SrSF in C2/m, #12
functional: DFT-r2SCAN
lowest zone-centre optic mode frequency (negative when imaginary): 96.60 cm-1

CsNO₂ in P3₁21, #152
functional: DFT-HSE06
theoretical direct gap Eg^dir: 4.46 eV
theoretical Eg^SOC: 4.29 eV

Sn₃CoLa in I4mm, #107
functional: DFT-r2SCAN
real part of the dielectric constant at a wavelength of 633 nm: -1.4
imaginary part of the relative permittivity at 633 nm: 24

PtBiSr₂O₆ in C2/m, #12
functional: DFT-r2SCAN
Bi quadrupolar coupling magnitude: 435 MHz
maximum bismuth nuclear quadrupole resonance (NQR) frequency: 72.5 MHz